formula	symmetry	system	method	mean electron mass [m_e]
Rb2NaHgF6	I4/mmm	-	DFT (r2SCAN)	2.30
Ra2SbCl	R-3m	-	r2SCAN+rVV10	0.43
Rb3Cd2Cl4F3	Imm2	-	r2SCAN+rVV10	0.47
HgMnI3	P-1	-	r2SCAN+U+rVV10	3.20
Ce4ThO10	I4/m	-	DFT (r2SCAN)	18.00
SrZrTeO6	P312	at 6 GPa	HLE17	0.80
CeCrS3	Pnma	-	DFT (r2SCAN)	0.58
PbInBr3	P21/m	-	r2SCAN+rVV10	0.63